{"formula": "orthorhombic La6In5Sn", "sg": "Cmmm", "xc": "DFT (r2SCAN)", "reflectance at 450 nm [%]": 57, "reflectance at 550 nm [%]": 58, "reflectance at 633 nm [%]": 61, "reflectance at 650 nm [%]": 62}
{"formula": "trigonal LaZn2NbN4", "sg": "P3121", "xc": "DFT (r2SCAN)", "crystallographic density Dx [g/cm^3]": 6.30, "ΔE vs. competing phases [meV per atom]": -48, "cohesive energy Ec [eV atom⁻¹]": 4.98}
{"formula": "tetragonal Ba2CuO2ClBr", "sg": "I4mm", "xc": "MACE-MPA-0 (machine-learned potential)", "ΔEf [eV atom⁻¹]": -2.1}
{"formula": "monoclinic Rb3CaCe2Se6", "sg": "C2/m", "xc": "r2SCAN+rVV10", "main component Vzz of the EFG tensor at Ca [×10²¹ V/m²]": 0.79, "Ca quadrupolar asymmetry parameter ηQ": 0.11, "absolute value of the nuclear quadrupole coupling constant of calcium [MHz]": 0.784, "max. NQR freq. (Ca) [MHz]": 0.168}